DFT results

monoclinic AsFeO4 was studied in DFT-r2SCAN, where its G equals 40 GPa and its Young's modulus equals 104 GPa.
Within r²SCAN+rVV10, SbTe3 (No. 229) is found to have a G of 11 GPa and a Young's modulus of 32 GPa.
CoGeNi (No. 194) was studied in DFT-r2SCAN, where its G equals 57 GPa and its Young's modulus equals 155 GPa.
Within DFT-r2SCAN, Cu5NiZn (No. 8) is found to have a G of 57.7 GPa, a Young's modulus of 155 GPa, a Poisson ratio (ν) of 0.34, a theoretical density of 9.11 g/cm^3, a bulk modulus of elasticity of 164 GPa and a universal anisotropic index of 1.9.
Within DFT-r2SCAN, Cu2BeSnS4 (I-42m) is found to have a G of 37 GPa and a Young's modulus of 97 GPa.
NdTl3 (Pm-3m) was studied in DFT-r2SCAN, where its G equals 20.6 GPa, its Young's modulus equals 54.6 GPa, its Poisson ratio (ν) equals 0.33, its theoretical density equals 11.4 g/cm^3, its bulk modulus of elasticity equals 53.2 GPa and its universal anisotropic index equals 0.11.
CuGeO3 (No. 11) was studied in r²SCAN+U+rVV10, where its G equals 41 GPa and its Young's modulus equals 104 GPa.
Within r²SCAN+U, Cr2FeO24P6Ti3 (No. 1) is found to have a G of 50.8 GPa, a Young's modulus of 134 GPa, a Poisson ratio (ν) of 0.32, a theoretical density of 3.26 g/cm^3, a bulk modulus of elasticity of 121 GPa and a universal anisotropic index of 0.29.
Fe2PdZr5 (No. 140) was studied in DFT-r2SCAN, where its G equals 26.6 GPa, its Young's modulus equals 73.9 GPa, its Poisson ratio (ν) equals 0.39, its theoretical density equals 7.40 g/cm^3, its bulk modulus of elasticity equals 110 GPa and its universal anisotropic index equals 0.11.
Mn4NTi4 (No. 53) was studied in DFT-r2SCAN, where its G equals 93 GPa and its Young's modulus equals 210 GPa.
CoS2O6F2 (P-3) was studied in r²SCAN+U+rVV10, where its G equals 18.3 GPa, its Young's modulus equals 43.9 GPa, its Poisson ratio (ν) equals 0.20, its theoretical density equals 3.01 g/cm^3, its bulk modulus of elasticity equals 23.4 GPa and its universal anisotropic index equals 1.1.
Ag2MgGeO4 (I-4) was studied in DFT-r2SCAN, where its G equals 12.3 GPa, its Young's modulus equals 35.4 GPa, its Poisson ratio (ν) equals 0.44, its theoretical density equals 5.70 g/cm^3, its bulk modulus of elasticity equals 102 GPa and its universal anisotropic index equals 2.1.
MnCo3Ge2 (P-3m1) was studied in DFT-r2SCAN, where its G equals 66 GPa.
β-B2BaO4 was studied in DFT-r2SCAN, where its G equals 11.8 GPa, its Young's modulus equals 33.0 GPa, its Poisson ratio (ν) equals 0.40, its theoretical density equals 3.83 g/cm^3, its bulk modulus of elasticity equals 47.9 GPa and its universal anisotropic index equals 25. Experiment gives B2BaO4 (R3c) a shear modulus of 11 GPa (β), a Young's modulus of 30 GPa (β), a Poisson's ratio of 0.41 (β), a density of 3.751 g/cm³ (single crystal, X-ray density, X-ray diffraction) and a bulk modulus of 60.6 GPa (β).
Cs2HfO12Te3 (No. 166) was studied in DFT-r2SCAN, where its G equals 88 GPa and its Young's modulus equals 213 GPa.
Mo3Te2Se4 (C2/c) was studied in r²SCAN+rVV10, where its G equals 31 GPa and its Young's modulus equals 75 GPa.
Within r²SCAN+rVV10, InPtRhSb (No. 31) is found to have a G of 43 GPa and a Young's modulus of 115 GPa.
Within r²SCAN+rVV10, In2SeTe (No. 187) is found to have a G of 14 GPa and a Young's modulus of 36 GPa.
CHfScSn (No. 187) was studied in DFT-r2SCAN, where its G equals 84.9 GPa, its Young's modulus equals 207 GPa, its Poisson ratio (ν) equals 0.22, its theoretical density equals 8.30 g/cm^3, its bulk modulus of elasticity equals 122 GPa and its universal anisotropic index equals 0.05.
Within DFT-r2SCAN, Sc4SeSiTe2 (No. 10) is found to have a G of 48.2 GPa, a Young's modulus of 119 GPa, a Poisson ratio (ν) of 0.23, a theoretical density of 4.90 g/cm^3, a bulk modulus of elasticity of 74.0 GPa and a universal anisotropic index of 0.49.
Within DFT-r2SCAN, FLuO3Zr (No. 7) is found to have a G of 72.3 GPa and a Young's modulus of 189 GPa.
Within r²SCAN+U, Cr7TiO12 (P1) is found to have a G of 108 GPa, a Young's modulus of 280 GPa, a Poisson ratio (ν) of 0.30, a theoretical density of 5.09 g/cm^3, a bulk modulus of elasticity of 228 GPa and a universal anisotropic index of 0.29.
BiSc2 (No. 129) was studied in DFT-r2SCAN, where its G equals 40.6 GPa, its Young's modulus equals 101 GPa, its Poisson ratio (ν) equals 0.25, its theoretical density equals 6.74 g/cm^3, its bulk modulus of elasticity equals 67.8 GPa and its universal anisotropic index equals 0.43.
GaLaO4Sr (No. 107) was studied in DFT-r2SCAN, where its G equals 79.1 GPa, its Young's modulus equals 203 GPa, its Poisson ratio (ν) equals 0.28, its theoretical density equals 6.42 g/cm^3, its bulk modulus of elasticity equals 155 GPa and its universal anisotropic index equals 0.13. In experiments on GaLaO4Sr (K2NiF4 type, I4/mmm), the density is 6.388 g/cm³.
In2O6SnZn (No. 146) was studied in r²SCAN+rVV10, where its G equals 64 GPa and its Young's modulus equals 171 GPa.
Sc4MgPd5 (P4/mmm) was studied in DFT-r2SCAN, where its G equals 40.7 GPa, its Young's modulus equals 109 GPa, its Poisson ratio (ν) equals 0.34, its theoretical density equals 7.00 g/cm^3, its bulk modulus of elasticity equals 116 GPa and its universal anisotropic index equals 0.16.
Sc2NiPtGa4 (Amm2) was studied in DFT-r2SCAN, where its G equals 62.8 GPa, its Young's modulus equals 161 GPa, its Poisson ratio (ν) equals 0.28, its theoretical density equals 8.01 g/cm^3, its bulk modulus of elasticity equals 124 GPa and its universal anisotropic index equals 0.77.
DyOSi3 (No. 166) was studied in r²SCAN+rVV10, where its G equals 68 GPa and its Young's modulus equals 168 GPa.
BPt2Rh4Sc2 (No. 139) was studied in DFT-r2SCAN, where its G equals 94.5 GPa, its Young's modulus equals 248 GPa, its Poisson ratio (ν) equals 0.31, its theoretical density equals 11.6 g/cm^3, its bulk modulus of elasticity equals 218 GPa and its universal anisotropic index equals 0.06.
V3Mo(PO4)6 (P1) was studied in r²SCAN+U, where its G equals 44.3 GPa, its Young's modulus equals 107 GPa, its Poisson ratio (ν) equals 0.21, its theoretical density equals 3.11 g/cm^3, its bulk modulus of elasticity equals 61.3 GPa and its universal anisotropic index equals 0.87.
Bi2SeY3 (No. 164) was studied in r²SCAN+rVV10, where its G equals 41.1 GPa, its Young's modulus equals 102 GPa, its Poisson ratio (ν) equals 0.25, its theoretical density equals 7.40 g/cm^3, its bulk modulus of elasticity equals 67.1 GPa and its universal anisotropic index equals 1.1.
MgAg3Au4 (I4/mmm) was studied in DFT-r2SCAN, where its G equals 30.2 GPa, its Young's modulus equals 83.6 GPa, its Poisson ratio (ν) equals 0.38, its theoretical density equals 13.6 g/cm^3, its bulk modulus of elasticity equals 120 GPa and its universal anisotropic index equals 0.76.